With SG4, we obtain for Pd2Sn3 in P-3m1 (lattice fixed to that of Pd2Ga3) a lowest zone-centre optic mode frequency (negative when imaginary) of 114.1 cm⁻¹.
Calculations on Ga4Bi3As in R3m with r2SCAN+rVV10 yield a stiffness matrix element C11 of 88.7 GPa, a stiffness matrix element C12 of 32.5 GPa, a stiffness matrix element C13 of 26.5 GPa, a stiffness matrix element C33 of 97.8 GPa, a stiffness matrix element C44 of 24.3 GPa and a stiffness matrix element C14 of 7.7 GPa.
With the study of a defect in DD-RSH-CAM (with r2SCAN's lattice and size correction), we obtain for a H interstitial defect in Li2CdGeO4 in P2_1 a DD-RSH-CAM donor transition level below the conduction band minimum of 0.44 eV, an acceptor charge transition level (CTL) of the defect above EV in DD-RSH-CAM of 5.68 eV, a depth of the deepest CTL from the closest band edge (DD-RSH-CAM functional) of 0.44 eV and an E_f(H_i⁺) at the VBM (DD-RSH-CAM, relative to H2 gas) of -4.03 eV.
Calculations on CuC5NH5Cl3 in P-1 with r2SCAN+rVV10 shifted to the HSE06 gap yield a theoretical optical absorption onset relative to Eg of 0.00 eV, a threshold energy for direct absorption of 10 per micrometer of 2.71 eV, a linear absorption coefficient (direct transitions, 589 nm) of 0.00 per μm and an ideal solar cell efficiency η (thickness L = 0.5 μm, direct absorption) of 6.7 %.
With r²SCAN, we obtain for CaLaGaO4 in Pnma an a-axis CTE at 300 K of 6.9 ppm/K, a thermal expansion coefficient along the b axis at 300 K of 5.7 ppm/K and an axial thermal expansivity αc at 300 K of 7.0 ppm/K.
With r²SCAN, we obtain for TiFe4Pd in F-43m a Js of 1.37 T and a spin polarisation at the Fermi level of -75 %.
Calculations on MgZr3 in P4/mmm with r²SCAN yield a DOS at EF of 0.97 per eV per atom.
With r²SCAN, we obtain for YCoGa in Pnma a highest magnetic moment on any atom of 1.48 μ_B, a Js of 0.00 T, an unsigned degree of spin polarisation at EF of 0.00 % and an E(lowest non-FM order) − E(FM) of -90 meV per magnetic atom.